DFT results

formula	space group	case	method	result
YZr$_3$Co$_8$	#160	-	DFT-r2SCAN	computed band gap 0.00 eV
BiSiTe$_3$	#148	holes	HSE06 with spin–orbit coupling	Seebeck coefficient at 600 K (doping 1e+18 per cm³) 372 μV/K; Seebeck coefficient at 600 K (doping 1e+19 per cm³) 308 μV/K; Seebeck coefficient at 600 K (doping 1e+20 per cm³) 162 μV/K; Seebeck coefficient at 600 K (doping 1e+21 per cm³) 51 μV/K